DFT results

monoclinic GeK<sub>2</sub>Si (C2/c, no. 15) by DFT-r2SCAN -> cell volume 1021 Å³, number of formula units Z 8
rhombohedral CaGdPTe (R3m, no. 160) by SevenNet-0 (machine-learned potential) -> unit cell volume (hexagonal axes) 336.4 Å³, number of atoms in the cell 12, volume per atom 28.03 Å³